Simulation summary

Formula  Symmetry  Method  Remark  DFT-r2SCAN energy of side-by-side H2S dissociation products [eV]
monoclinic Fe5Ni7 (3 1 2) surface  C2/m, No. 12  r²SCAN  on (312), next to Fe and Ni  -2.05